Q: What does r2SCAN give for amorphous Fe0.46Ni0.39B0.15 (remark: a learned potential made the glass; some cells are partly ordered; this method failed its lab check)?
A: The lattice thermal conductivity at 300 K is 0.97 W/mK.

Task: estimate the r2SCAN result for amorphous Fe73B16Ta11 (remark: a learned potential made the glass; this method failed its lab check).
Answer: lattice thermal conductivity at 300 K 0.71 W/mK

Task: estimate the r2SCAN result for amorphous Fe65Zr20Co9Si6 (remark: a learned potential made the glass; this method failed its lab check).
Answer: lattice thermal conductivity at 300 K 0.74 W/mK

Task: estimate the r2SCAN result for amorphous Fe0.76Ta0.08B0.16 (remark: a learned potential made the glass; this method failed its lab check).
Answer: lattice thermal conductivity at 300 K 0.77 W/mK

Q: What does r2SCAN give for amorphous Co0.72Cr0.05B0.12P0.11 (remark: a learned potential made the glass; this method failed its lab check)?
A: The lattice thermal conductivity at 300 K is 0.88 W/mK.